Q: What does PBE give for sodium orthothiosilicate [P4̄2₁c]?
A: The magnetization M is 0.00 μB per atom.

Task: estimate the HSE06 result for RbVCl₃ [P6₃/mmc].
Answer: computed E_g (direct) 4.44 eV and crystal density 3.00 g/cc

Task: estimate the r2SCAN result for Pd₂Sn [I4/mmm] (nonmagnetic calculation).
Answer: cell volume per atom 16.8 Å3/atom

Q: What does GW (G0W0 from PBEsol) give for antifluorite Na2S [Fm-3m] (+2% biaxial strain in the (001) plane)?
A: The computed band gap is 4.07 eV.

Q: What does PBEsol give for Pt [Fm-3m]?
A: The room-temperature resistivity is 8.3 micro-ohm cm.
In the lab, it shows a resistivity of 9.83 μΩ cm (fcc, 293 K).

Q: What does HSE06 give for RbSrHgBi [F4̄3m]?
A: The computed band gap is 1.18 eV.

Task: estimate the r2SCAN+rVV10 result for NaNi₂P₂ [P4/mmm].
Answer: cell volume per atom 13.5 Å3/atom

Task: estimate the r2SCAN result for AgGaSnSe₄ [I4̄].
Answer: crystal density 5.28 g/cc, energy above the convex hull of competing phases 2 meV atom⁻¹ and cohesive energy (E_coh) 3.22 eV per atom
In experiments on AgGaSnSe4 (tetragonal), the density is 5.419 g/cm³ (calculated from X-ray cell).